Simulation summary

When CsCaI3 [R-3c, no. 167] is calculated with PET-OMat-S (machine-learned potential), the volume of the conventional unit cell (hexagonal axes) is 1430 Å³ and the number of formula units Z is 6. We ran DFT (PBEsol) on BiRuO3 [R3c, no. 161] and found that its unit cell volume (hexagonal axes, 30 atoms) is 353.6 Å³ and its volume per atom is 11.79 Å³. We ran r2SCAN meta-GGA on 2H-BaNiO3 and found that its conventional cell volume is 132.1 Å³ and its number of formula units Z is 2. We ran DFT (PBEsol) on Sr4O2SBr2 [C2/m, no. 12] (remark: doubtful: two programs disagree under PBEsol) and found that its volume of the conventional unit cell is 467.9 Å³, its number of atoms in the cell is 18 and its volume per atom is 25.99 Å³. We ran r2SCAN meta-GGA on ScNi2Zn [Fm-3m, no. 225] and found that its cell volume is 213.8 Å³ and its number of formula units Z is 4. When Hf15VO32 [Cm] is calculated with r2SCAN meta-GGA, the volume of the unit cell (96 atoms) is 952.3 Å³. When Rb2CO3 [P21/c, no. 14] is calculated with r2SCAN+rVV10, the cell volume V is 413.0 Å³, the number of atoms in the cell is 24 and the volume per atom is 17.21 Å³. When CSi7 [R3m, no. 160] is calculated with SevenNet-0 (machine-learned potential), the unit-cell volume (hexagonal axes, Z = 3) is 421.0 Å³ and the volume per atom is 17.54 Å³. When Ru3Ni [P4/mmm, no. 123] is calculated with DFT (PBEsol), the cell volume (Z = 1) is 50.75 Å³. We ran r2SCAN meta-GGA on CaCoGe2 [Cmcm, no. 63] and found that its volume of the conventional unit cell is 280.6 Å³ and its number of atoms in the cell is 16. We ran r2SCAN meta-GGA on Ti2N [R-3m, no. 166] and found that its unit cell volume (hexagonal axes, 9 atoms) is 112.2 Å³ and its volume per atom is 12.46 Å³. We ran PBEsol+D3(BJ) on MgHg2Zn2S5 [Imm2] and found that its unit cell volume is 439.1 Å³ and its number of formula units Z is 2. We ran rev-vdW-DF2 on Si2S [P21/m, no. 11] (remark: doubtful: it relaxed to a cell whose proportions differ from the given one's by over 8%) and found that its unit cell volume (Z = 2) is 127.3 Å³ and its volume per atom is 21.22 Å³. We ran PET-OMat-S (machine-learned potential) on Ga3V2As3 [R32, no. 155] and found that its unit-cell volume (hexagonal axes, Z = 3) is 406.4 Å³. We ran SevenNet-l3i5 (machine-learned potential) on KTeSeO6 [Imma] and found that its conventional cell volume is 520.1 Å³, its number of formula units Z is 4 and its volume per atom is 14.45 Å³. We ran r2SCAN+rVV10 on Ba2HgS3 [Pnma, no. 62] and found that its cell volume V (24 atoms) is 669.8 Å³ and its volume per atom is 27.91 Å³.